First-principles data

At the r2SCAN meta-GGA level, cubic AlAgPdTi (space group F-43m, cubic) shows a partial DOS of Ti 3d states at E_F per eV and Ti atom of 1.22, a partial DOS of Pd 4d states at E_F per eV and Pd atom of 0.19, a partial DOS of Ag 4d states at E_F per eV and Ag atom of 0.098 and a partial DOS of Al 3p states at E_F per eV and Al atom of 0.26.
At the r2SCAN meta-GGA level, orthorhombic Nb5Te (space group Cmmm, orthorhombic) shows a partial DOS of Nb 4d states at E_F per eV and Nb atom of 0.64, a partial DOS of Te 5s states at E_F per eV and Te atom of 0.022 and a partial DOS of Te 5p states at E_F per eV and Te atom of 0.069.
At the r2SCAN meta-GGA level, Heusler InAg2Gd shows a partial DOS of Gd 5d states at E_F per eV and Gd atom of 0.70, a partial DOS of Gd 4f states at E_F per eV and Gd atom of 0.029, a partial DOS of Ag 4d states at E_F per eV and Ag atom of 0.043, a partial DOS of In 5s states at E_F per eV and In atom of 0.017 and a partial DOS of In 5p states at E_F per eV and In atom of 0.34.
According to r2SCAN meta-GGA, tetragonal Rh4SrB4 (space group P42/n, tetragonal) has a partial DOS of Sr 4d states at E_F per eV and Sr atom of 0.27, a partial DOS of Rh 4d states at E_F per eV and Rh atom of 0.64 and a partial DOS of B 2p states at E_F per eV and B atom of 0.23.
According to r2SCAN meta-GGA, MgCrPd14 (space group P4/mmm) has a partial DOS of Cr 3d states at E_F per eV and Cr atom of 1.79 and a partial DOS of Pd 4d states at E_F per eV and Pd atom of 1.27.
At the r2SCAN meta-GGA level, orthorhombic Rh3ErSi2 (space group Imma, orthorhombic) shows a partial DOS of Er 5d states at E_F per eV and Er atom of 0.24, a partial DOS of Rh 4d states at E_F per eV and Rh atom of 0.12 and a partial DOS of Si 3p states at E_F per eV and Si atom of 0.092.
According to r2SCAN meta-GGA, NbWCr4 (space group F-43m) has a partial DOS of Nb 4d states at E_F per eV and Nb atom of 1.13, a partial DOS of W 5d states at E_F per eV and W atom of 1.08 and a partial DOS of Cr 3d states at E_F per eV and Cr atom of 1.12.
According to r2SCAN meta-GGA, orthorhombic SnRhCa (space group Pnma, orthorhombic) has a partial DOS of Ca 3d states at E_F per eV and Ca atom of 0.32, a partial DOS of Rh 4d states at E_F per eV and Rh atom of 0.60, a partial DOS of Sn 5s states at E_F per eV and Sn atom of 0.041 and a partial DOS of Sn 5p states at E_F per eV and Sn atom of 0.62.